DFT results

[DFT-r2SCAN] MgRuGa, (110)-cut slab, approx. thickness 14 Å, Sn instead of the outermost Ga: work function Φ = 4.34 eV
[DFT-r2SCAN] VFe2Al3 [P-3m1], (11-20) surface: work function Φ = 4.40 eV
[DFT-r2SCAN] Heusler ScPd₂Sn (100) [Fm3̄m, #225], outermost layer 2 Pd, subsurface ScSn: work function Φ = 4.49 eV
[DFT-r2SCAN] Ge7Si9 [Pm], (001) surface, ending in 4 Ge over 4 Si: work function Φ = 4.95 eV